{"compound": "monoclinic O2Zr", "method": "DFT-PBE", "conventional cell volume (Z = 4) [Å³]": 143.1, "volume per atom [Å³]": 11.92}